MS2 predicts that IrSi (space group P4/nmm, No. 129) has a conventional cell volume (Z = 2) of 54.64 Å³.
DFT-r2SCAN gives Ca4SbAs (space group I4mm) a volume of the unit cell of 355.5 Å³ and a number of atoms in the cell of 12.
DFT-r2SCAN gives Sc₆VBi₂ (space group P6̄2m, No. 189) a unit cell volume of 214.9 Å³ and a number of formula units Z of 1.
DFT-HSE06 predicts that NbCo₆Cu₅ (space group Cmmm, No. 65) (remark: doubtful: it relaxed to a cell whose proportions differ from the given one's by over 8%) has a unit cell volume (24 atoms) of 302.2 Å³.
DFT-PBE gives HfTiN₂ (space group P4/mmm, No. 123) a unit-cell volume of 43.05 Å³, a number of formula units Z of 1 and a volume per atom of 10.76 Å³.
DFT-r2SCAN predicts that Ca2BiSbO6 (space group R-3) has a volume of the conventional unit cell (hexagonal axes, 30 atoms) of 422.4 Å³.
DFT-PBEsol gives As₂FeGaO₆ (space group R3, No. 146) a unit cell volume (hexagonal axes) of 381.9 Å³, a number of formula units Z of 3 and a volume per atom of 12.73 Å³.
vdW-DF3-opt1 gives SrHgAsI (space group R-3m) a volume of the conventional unit cell (hexagonal axes, 24 atoms) of 772.0 Å³ and a volume per atom of 32.17 Å³.